Calculated properties

We ran DFT-r2SCAN on La3Mg7Ag4 in C2/m and found that its unit-cell volume (28 atoms) is 683.2 Å³.
We ran DFT-r2SCAN on monoclinic CuTaO₃ in C2/m, monoclinic and found that its unit-cell volume is 549.6 Å³ and its number of atoms in the cell is 40.
When trigonal Ir₂Rh₇ in P-31m, trigonal is calculated with DFT-PBEsol, the unit-cell volume (9 atoms) is 122.6 Å³.
When monoclinic W₄S₃Se₄Te in Cm, monoclinic is calculated with r²SCAN+D3(BJ), the unit-cell volume is 486.3 Å³, the number of formula units Z is 2 and the volume per atom is 20.26 Å³.
When triclinic CdAlCl₄ in P-1, triclinic is calculated with r²SCAN+D4, the unit-cell volume is 329.8 Å³ and the number of atoms in the cell is 12.
When Ga2Al3P3As2 in R3m is calculated with GFN1-xTB (tight binding), the unit-cell volume (hexagonal axes) is 662.0 Å³ and the number of atoms in the cell is 30.
When cubic radium sulphide (RaS) in Fm-3m, cubic is calculated with r²SCAN+rVV10, the unit-cell volume (Z = 4) is 285.6 Å³ and the volume per atom is 35.70 Å³.
We ran rVV10 on Re3S3SeTe2 in Cm and found that its unit-cell volume (Z = 2) is 391.9 Å³.